| Crystal | Space group | Case | Theory | Remark | Result |
|---|---|---|---|---|---|
| orthorhombic ZrCoH3 | Cmcm | - | r²SCAN | - | net magnetic moment μ 0.00 μB/atom |
| orthorhombic Mg8NiIn2 | Immm | - | r²SCAN | - | Ni 3d PDOS per atom integrated over occupied states 9.2; DOS-weighted average of E − E_F over occupied Ni 3d states -1.63 eV; In 5s PDOS per atom integrated over occupied states 1.7; DOS-weighted average of E − E_F over occupied In 5s states -5.82 eV; In 5p PDOS per atom integrated over occupied states 3.8; DOS-weighted average of E − E_F over occupied In 5p states -2.47 eV |
| double perovskite Ca3OsO6 | - | - | r²SCAN | - | K_0 131 GPa |
| monoclinic Ag2CdSnSe3S | Cm | vanadium substituting for tin | r²SCAN+rVV10 with HSE06 band edges | - | FWHM at room temperature of the luminescence from electron capture by a centre of charge +1 0.25 eV |
| monoclinic Cu2CoCrO4 | C2/m | (001)-plane biaxial strain: -1.2% | r²SCAN | - | net magnetic moment μ 0.00 μB/atom |
| a-GeSb4Te7 | - | - | r²SCAN+rVV10 | a learned potential made the glass | specific heat capacity in the harmonic approximation at 100 K 0.173 J g⁻¹ K⁻¹; specific heat capacity in the harmonic approximation at 150 K 0.189 J g⁻¹ K⁻¹; specific heat capacity in the harmonic approximation at 200 K 0.196 J g⁻¹ K⁻¹; specific heat capacity in the harmonic approximation at 250 K 0.200 J g⁻¹ K⁻¹; specific heat capacity in the harmonic approximation at room temperature 0.201 J g⁻¹ K⁻¹; specific heat capacity in the harmonic approximation at 400 K 0.203 J g⁻¹ K⁻¹ |
| MnPd2Sn | Fm-3m | - | MACE-MPA-0 (machine-learned potential) | - | formation enthalpy -0.43 eV per atom |
| rhombohedral ErOF | - | - | r²SCAN | - | rms atomic displacement of erbium per Cartesian direction at 0 K 0.029 Å; rms atomic displacement of oxygen per Cartesian direction at 0 K 0.052 Å; rms atomic displacement of fluorine per Cartesian direction at 0 K 0.058 Å |
| BiMoO4Br | C2/m | - | r²SCAN | - | r2SCAN gap without SOC 3.00 eV |
| Pd3Bi2P | Cmcm | - | r²SCAN | - | ε′(633 nm) -4.0; imaginary part of the dielectric function at 633 nm 24 |
| CuZn9O10 | P1 | - | r²SCAN+U+rVV10 | - | maximum local magnetic moment 0.69 μ_B; energy of the lowest non-ferromagnetic order relative to the ferromagnetic state -7 meV per magnetic atom |
| Sc2AgZn16 | R3m | - | r²SCAN | - | unscreened plasma energy of the conduction electrons 3.86 eV; lowest plasmon frequency 12.44 eV; fraction of incident sunlight absorbed by an opaque specimen 36 %; visible light transmission (VLT) through a 10 nm film 17 %; width of the energy range where the principal components of Re ε differ in sign 0.00 eV; average imaginary part of the interband relative permittivity (800–2500 nm) 48 |
| monoclinic GaAl7N8 | Cm | nitrogen on the gallium site | HSE | - | E(1+/2+) - E_VBM 1.29 eV; E_CBM - E(1+/2+) 3.94 eV; E(0/1+) - E_VBM 2.18 eV; E_CBM - E(0/1+) 3.05 eV; E(1-/0) - E_VBM 2.92 eV; E_CBM - E(1-/0) 2.31 eV |
| tetragonal SnSiO4 | P4_122 | - | rigid-ion Morse (force field) | - | ω_max(Γ) of the simulation cell 1030 1/cm; ΔE relative to the F-43m configuration 36.74 meV/atom |
| triclinic Au5Ga2Al2 | P-1 | - | r²SCAN | - | absorption cross section per unit volume of a small sphere in water from 400 to 700 nm 12 μm²/μm³; absorption cross section per unit volume of a small sphere in water from 700 to 1350 nm 3.6 μm²/μm³ |
| monoclinic TlCaTiCl6 | C2/c | - | r²SCAN+U+rVV10 | - | magnitude of the Ti spin magnetic moment with spin-orbit coupling 0.84 μ_B; total m_s (with SOC) 1.00 μB per formula unit |
| monoclinic LiCrP2O7 | P2_1 | - | r²SCAN+U | - | m_e* (DOS) 2.2 m₀; CB effective density of states at room temperature 8e+19 cm⁻³; energy offset of the next same-spin conduction band 0.16 eV; energy offset to the CBM of the other spin channel 1.13 eV; m_h* 6.0 m₀; density of states effective mass of holes 4.1 m₀ |
| TaNi2/InP(001) contact | - | - | r²SCAN | - | specific interfacial energy 0.46 J m⁻² |
| I-43d Y2C3(110)/Pm-3m SrHg(110) interface | - | - | r²SCAN+rVV10 | - | ideal work of separation (W_sep) 1.66 J m⁻²; shortest nearest-neighbor distance across the interface 2.75 Å; contact potential difference 0.19 eV |
| tetragonal MgBeSi2P4 | I-4 | beryllium on the magnesium site, under the most favorable growth conditions for the defect | r²SCAN with HSE06 band edges | - | formation energy with the Fermi level at midgap -0.09 eV |
| tetragonal La2Cu2AsO2S | P4mm | - | r²SCAN | - | Fermi-level density of states 0.20 per eV per atom |
| SrRh4Si3 | P4/mmm | neutral Si interstitial, 32-atom cell, from the pure elements | GGA-PBEsol | - | defect formation enthalpy ΔH_f -1.51 eV |
| orthorhombic Ca3AuSb2 | Pnma | - | r²SCAN+rVV10 | - | N(E_F) including spin-orbit coupling 0.30 per eV per atom |
| TiCu9 | C2/m | - | r²SCAN | - | ε′(633 nm) -6.8; imaginary part of the dielectric function at 633 nm 31 |